| Formula | Symmetry | Method | Result |
|---|---|---|---|
| HfNbCSn | No. 186 | DFT (PBEsol) | unit cell volume 129.0 Å³; number of atoms in the cell 8 |
| TbFe2SiC | Cmcm | DFT (r2SCAN) | conventional cell volume 272.4 Å³; number of atoms in the cell 20 |
| TmRuSi | No. 62 | DFT (r2SCAN) | unit cell volume 206.9 Å³; number of atoms in the cell 12 |
| Ga4NP2As | No. 156 | SG4 | cell volume (16 atoms) 293.4 Å³ |
| AuAl4Si | No. 123 | r2SCAN+rVV10 | unit cell volume 106.7 Å³; number of formula units Z 1; volume per atom 17.78 Å³ |
| Ag2HgSiO4 | No. 42 | r2SCAN+rVV10 | cell volume V 451.5 Å³; number of formula units Z 4 |
| Mn2FePb | No. 123 | DFT (PBEsol) | conventional cell volume 58.22 Å³; number of formula units Z 1; volume per atom 14.56 Å³ |
| Fe2VO4F2 | No. 4 | r2SCAN+U | conventional cell volume (Z = 2) 191.9 Å³ |
| Ga2C | P63/mmc | r2SCAN+SOC | cell volume V 81.98 Å³; number of atoms in the cell 6 |
| MnRuAs | No. 189 | DFT (PBE) | unit cell volume 133.4 Å³; number of formula units Z 3 |
| Ga4TeSe3 | No. 186 | PET-OMAD-S+D3(BJ) (machine-learned potential) | volume of the conventional unit cell (16 atoms) 385.5 Å³ |
| rock-salt potassium iodide | - | r2SCAN+rVV10 | volume of the conventional unit cell (8 atoms) 343.8 Å³ |
| La2CoNiN | No. 123 | SevenNet-l3i5 (machine-learned potential) | cell volume V 95.73 Å³; number of atoms in the cell 5 |
| LaPd6Si3 | No. 51 | DFT (r2SCAN) | unit cell volume 328.8 Å³; number of formula units Z 2 |
| NbSiC2 | P3m1 | DFT (PBE) | unit cell volume 49.68 Å³; number of atoms in the cell 4 |
| MgZnF4 | No. 65 | SevenNet-l3i5 (machine-learned potential) | cell volume 141.2 Å³; number of formula units Z 2 |